| crystal | space group | method | result |
|---|---|---|---|
| Sr2MgReS6 | Fm-3m | r2SCAN | cell volume (40 atoms) 882.0 Å³; volume per atom 22.05 Å³ |
| La5RhTe4 | C2/m | r2SCAN+rVV10 | cell volume (Z = 4) 1306 Å³ |
| LaGa2 | P6/mmm | PBEsol | cell volume 69.25 Å³; number of formula units Z 1; volume per atom 23.08 Å³ |
| ordered AlAs0.5Sb0.5 | Pmn21 | PBEsol | cell volume (8 atoms) 206.6 Å³ |
| Ce2NpHfN6 | P21/c | r2SCAN | cell volume 274.6 Å³; number of atoms in the cell 20 |
| PbSiGe2 | P-4m2 | LDA | cell volume (4 atoms) 101.0 Å³; volume per atom 25.24 Å³ |
| La4Si3O12 | I-43d | r2SCAN | cell volume 1102 Å³; number of atoms in the cell 76 |
| BaSbF5 | Pbcm | r2SCAN+rVV10 | cell volume 474.9 Å³; number of atoms in the cell 28 |
| K2IrCl6 | Fm-3m | r2SCAN+rVV10 | cell volume (36 atoms) 885.2 Å³ |
| CsNa(ClO4)2 | R-3m | r2SCAN | cell volume (hexagonal axes, 36 atoms) 558.4 Å³ |
| Cu2GaAlTe4 | I-4 | MACE-MPA-0 (machine-learned potential) | cell volume 453.3 Å³; number of atoms in the cell 16 |
| Hg2Sn4Se5Te | P3m1 | LDA | cell volume (12 atoms) 301.9 Å³ |
| Ca2OTe | P4/nmm | PBEsol | cell volume (8 atoms) 178.7 Å³; volume per atom 22.34 Å³ |
| Co2ZnGe2 | P-3m1 | PET-OMat-S (machine-learned potential) | cell volume 68.71 Å³; number of atoms in the cell 5 |
| YRh2Si4 | Pnma | r2SCAN | cell volume 434.3 Å³; number of atoms in the cell 28 |
| Zr2PbC MAX phase | - | PET-OMat-S (machine-learned potential) | cell volume (Z = 2) 150.4 Å³ |
| KTaAs2 | I-42d | PET-MAD-S 1.6 (machine-learned potential) | cell volume 542.9 Å³; number of formula units Z 4 |
| Cd7SiAs6 | P213 | r2SCAN+rVV10 | cell volume (56 atoms) 1362 Å³ |
| BaIn | Cmcm | r2SCAN | cell volume 583.8 Å³; number of atoms in the cell 16; volume per atom 36.49 Å³ |
| NaSr4B3N6 | Im-3m | r2SCAN | cell volume (Z = 2) 427.8 Å³ |
| Ga3Al2As2Sb3 | Cm | PBEsol | cell volume 525.5 Å³; number of atoms in the cell 20 |
| Hf2ZnIn | P4/mmm | LDA | cell volume (Z = 1) 73.45 Å³ |
| ZnIn2SnN4 | Pmm2 | PET-OMat-S (machine-learned potential) | cell volume (8 atoms) 120.6 Å³ |
| K2CdZn2O4 | C2/m | r2SCAN | cell volume 270.9 Å³; number of formula units Z 2; volume per atom 15.05 Å³ |
| La5B2N6 | C2/m | r2SCAN | cell volume 405.1 Å³; number of atoms in the cell 26 |
| TiNbGeSi3 | C222 | PBEsol | cell volume (Z = 4) 347.5 Å³; volume per atom 14.48 Å³ |
| greenockite (cadmium monosulfide) | - | PBEsol | cell volume 98.47 Å³; number of formula units Z 2 |
| Cd2HgZnTe4 | Pmm2 | r2SCAN+rVV10 | cell volume (8 atoms) 263.1 Å³ |
| RbPuCO5 | P63/mmc | r2SCAN | cell volume (Z = 2) 242.6 Å³ |
| Li2Si2O5·10H2O | Aea2 | r2SCAN+rVV10 | cell volume 1125 Å³; number of formula units Z 4; volume per atom 7.210 Å³ |
| ScMoO4Cl | P4/nmm | r2SCAN | cell volume 249.8 Å³; number of formula units Z 2 |
| CrCm2N4 | Pnma | r2SCAN | cell volume 376.9 Å³; number of atoms in the cell 28 |